First-principles data

formula & space group & case & method & remark & average electron effective mass [m_0] \\
\hline
BeCdZn2Se4 & R3m & - & r2SCAN+D3(BJ)-ATM+SOC & - & 0.15 \\
Cu6 F8 Sr1 & R$\bar{3}$, no. 148 & under biaxial strain of +2.25% in the (0001) plane, other dimensions fixed & DFT (PBEsol) & doubtful: the gap is so narrow that the bands may be inverted & 1.05 \\
Er2 Se2 Te1 & Immm, no. 71 & - & r2SCAN+rVV10 & - & 0.37 \\
Ag2 O21 P6 Ta2 & P6$_{3}$/m, no. 176 & - & DFT (r2SCAN) & - & 2.10 \\